First-principles data

RbYS2 (P63/mmc), +2.25% biaxial strain in the (10-10) plane, other dimensions held by r²SCAN → softest optical mode frequency at q = 0 (negative if unstable) 41.28 cm⁻¹
Mo2GeSn (R-3m) by r²SCAN → softest optical mode frequency at q = 0 (negative if unstable) -43.66 cm⁻¹
hexagonal Sc-Lu-Zr compound ScLu<sub>3</sub>Zr<sub>2</sub> (P-62m, hexagonal) by SevenNet-l3i5 (machine-learned potential) → softest optical mode frequency at q = 0 (negative if unstable) 49.12 cm⁻¹
BeAg2TiSe4 (I-4) by PET-OMat-S (machine-learned potential) → softest optical mode frequency at q = 0 (negative if unstable) 33.62 cm⁻¹
cubic Sr<sub>3</sub>GeO (Pm-3m, cubic), constrained to the Ca<sub>3</sub>GeO lattice by rev-vdW-DF2 → softest optical mode frequency at q = 0 (negative if unstable) 60.61 cm⁻¹
orthorhombic cesium gold mercury telluride CsAuHgTe<sub>2</sub> (Cmme, orthorhombic) by MACE-MPA-0 (machine-learned potential) → softest optical mode frequency at q = 0 (negative if unstable) 10.87 cm⁻¹
tetragonal Na-Rh-Ga compound NaRhGa (P4/nmm, tetragonal) by HSE06 → softest optical mode frequency at q = 0 (negative if unstable) 107.7 cm⁻¹
monoclinic Zr<sub>2</sub>Mo<sub>2</sub>CN (P2/m, monoclinic) by SevenNet-0 (machine-learned potential) → softest optical mode frequency at q = 0 (negative if unstable) 123.9 cm⁻¹